crystal; symmetry; functional; result
wolframite-type ScTaO4; P2/c; r²SCAN; "unit cell volume 139.7 Å³; number of atoms in the cell 12"
Mg4AsCl5; P-62m; r²SCAN; cell volume (Z = 1) 248.4 Å³
ZrTiCo2; Fm-3m; EAM (force field); unit cell volume (16 atoms) 239.9 Å³
MnCoPdFe; P4mm; MACE-MPA-0 (machine-learned potential); "unit cell volume 52.78 Å³; number of atoms in the cell 4; volume per atom 13.19 Å³"